First-principles data

| formula | space group | system | functional | remark | magnetization M [μB/atom] | measured |
|---|---|---|---|---|---|---|
| Ni2RhTe2 | P21/m | - | DFT-r2SCAN | - | 0.0 | - |
| CdTcCl6 | P-31m | - | r²SCAN+rVV10 | - | 0.0 | - |
| Mg2HgN2 | I4/mmm | - | DFT-r2SCAN | - | 0.0 | - |
| clinopyroxene manganese metagermanate | - | - | r²SCAN+U | - | 0.0 | - |
| Sr5Al | P4/mmm | - | DFT-r2SCAN | - | 0.0 | - |
| bismuth antimonide (BiSb) | Imm2 | - | r²SCAN+rVV10 | - | 0.0 | - |
| Zr5Al3C | P63/mcm | - | DFT-r2SCAN | - | 0.0 | - |
| NiBSb2 | P-1 | - | r²SCAN+rVV10 | - | 0.0 | - |
| Mn5Co | C2/m | - | DFT-r2SCAN | - | 0.0 | - |
| CrCo3 | P-6m2 | - | DFT-r2SCAN | - | 1.0 | - |
| HgIn2PaI6 | R3 | - | r²SCAN+rVV10 | - | 0.1 | - |
| monoclinic manganese metavanadate | - | - | r²SCAN+U | the magnetic order is undecided | 0.6 | - |
| CaZn2O3 | Cc | - | DFT-r2SCAN | - | 0.0 | - |
| Mn2InAl | P4/mmm | on the lattice of Mn2InGa | DFT-HSE06 | - | 2.1 | - |
| LaAg3Se3 | R-3 | - | r²SCAN+rVV10 | - | 0.0 | - |
| Ca3Fe2Ge7 | Cmmm | - | DFT-r2SCAN | - | 0.0 | - |
| Ba3GdTiS6 | R-3c | - | r²SCAN+rVV10 | - | 0.0 | - |
| Ag2AlFeCl6I2 | P1 | 1 + 1 superlattice | DFT-r2SCAN | - | 0.4 | - |
| L21 Mn2VAl | - | - | PBE+D3 | - | 0.5 | saturation moment per atom 0.455 μB (L2_1) |
| BaNb3S6 | P63/mcm | - | DFT-r2SCAN | - | 0.0 | - |
| Mn4Fe2SiGe5 | Immm | - | DFT-r2SCAN | - | 1.0 | - |
| Rb2PaU2Se6 | C2/m | - | r²SCAN+rVV10 | - | 0.6 | - |
| CoTaO3 | R-3 | on the lattice of CoVO3 | DFT-r2SCAN | - | 0.4 | - |
| Mn2Ti2O7 | C2/m | - | r²SCAN+U | - | 0.7 | - |